Simulation summary

Compound & Space group & System & Functional & Remark & Result \\
\hline
Ba$_2$Ca(BO$_3$)$_2$ & C2/m & Li-on-Ca substitution (LiCa) & r2SCAN with HSE06 band edges & further charges may be stable & zero-phonon line (ZPL) for electron capture at q = 0 4.56 eV; structural relaxation energy after a defect of charge 0 captures an electron 1.30 eV; average phonon energy for electron capture in charge state 0 76 meV; Huang–Rhys factor (lower bound) for electron capture in the 0 charge state 17.1; classical barrier for nonradiative electron capture in the 0 charge state 2.03 eV; free-to-bound emission peak (radiative electron capture, initial q = 0) 3.25 eV \\
NbPd$_9$Sn$_2$ & P4/mmm & - & r2SCAN meta-GGA & - & average QTAIM charge of Nb 1.54 e; average QTAIM charge of Pd -0.35 e; average QTAIM charge of Sn 0.81 e \\
Cs2TlMnCl6 & Fm-3m & - & HSE06 hybrid DFT & - & highest Mn on-site moment magnitude within atom-centered spheres 4.30 μB; highest Tl on-site moment magnitude within atom-centered spheres 0.13 μB \\
HgCd$_2$Se$_3$ & Cc & neutral Hg vacancy (VHg), Hg-rich limit & r2SCAN+rVV10 & - & E$_f$ 2.37 eV \\